Computed values

Calculations on monoclinic TaLuSe$_{4}$ (space group P2/c) with r²SCAN+D3(BJ) yield a V/N of 24.0 A^3/atom.